Computed values

orthorhombic Tb<sub>5</sub>Ni<sub>2</sub>In<sub>4</sub> (space group Pbam) was studied in r²SCAN, where its μ<sub>net</sub> without 4f moments equals 0.00 μB per formula unit.